We ran r²SCAN on CrRbP2S7 (C2) and found that its NN P–S separation is 2.01 angstrom, its NN Cr–S separation is 2.42 angstrom and its NN Rb–S separation is 3.46 angstrom.
We ran r²SCAN+U on NiMg31O32 (Pm-3m) and found that its Ni magnetic moment is 1.69 μ_B.
We ran r²SCAN on non-crystalline SiAlScOxNy (Si:Al:Sc = 53:32:15, O:N = 80:20) (remark: a learned potential made the glass) and found that its formation energy per atom (ΔE_f) is -2.660 eV per atom.
When WCoBaO6 (C2) is calculated with r²SCAN+SOC, the magnetocrystalline anisotropy constant is 0.26 MJ/m³ and the magnetic anisotropy ΔE is 0.21 meV per magnetic atom.
When BiBa2O4 (P1) is calculated with r²SCAN+SOC (remark: The undoped crystal's own electrons and holes change the coefficient by 10 μV/K or more up to 10¹⁹ per cm³ at 300 K, up to 10²⁰ at 600 K and up to 10²⁰ at 900 K, and the second set's often at heavier doping and lower temperature too. Those values, of which some even have their sign reversed, hang on the gap, and on giving electrons and holes the same relaxation time. r2SCAN usually makes a gap too narrow. HSE06 gives these bands a gap of 0.59 eV), the thermoelectric power of the undoped crystal along its lowest-resistivity direction at room temperature is -180 uV/K, the thermoelectric power of the undoped crystal along its lowest-resistivity direction at 600 K is -120 uV/K, the thermoelectric power of the undoped crystal along its lowest-resistivity direction at 900 K is -101 uV/K, the S (undoped, second-best conducting axis, 300 K) is -158 uV/K, the S (undoped, second-best conducting axis, 600 K) is -105 uV/K and the S (undoped, second-best conducting axis, 900 K) is -93 uV/K.
When Eu on Dy's site in Sr2DyNbO6 (P21/c) is calculated with r²SCAN with HSE06 band edges, the ZPL of the conduction-band-to-defect transition (initial charge state +1) is 3.57 eV, the Franck-Condon shift d_FC for capture of an electron by a center of charge +1 is 0.64 eV, the mean phonon energy ħω for electron capture at q = +1 is 73 meV, the lower bound on the electron–phonon coupling strength (Huang–Rhys S) for electron capture at defect charge +1 is 8.8, the classical barrier for nonradiative electron capture in the +1 charge state is 3.36 eV and the emission maximum assuming radiative electron capture by a center of charge +1 is 2.93 eV.
When RhYH6 (R-3m) is calculated with HSE, the C13 is 43.47 GPa, the C33 is 135.2 GPa, the C44 is 37.73 GPa, the Poisson's ratio (Hill) is 0.248, the longitudinal acoustic velocity (polycrystalline average) is 5.399 km/s and the speed of sound (shear waves, polycrystal) is 3.126 km/s.
We ran r²SCAN with HSE06 band edges on interstitial H in BaPt2P3 (P21/c) (in the growth that favours it most) and found that its formation energy at the VBM for charge state +1 is 0.52 eV, its formation energy at the VBM for charge state 0 is 0.98 eV and its formation energy at the VBM for charge state -1 is 1.78 eV.